Computed values

* CrHfAs₂ in P3̄m1: SevenNet-0 (machine-learned potential) unit cell volume (Z = 1) 74.35 Å³, volume per atom 18.59 Å³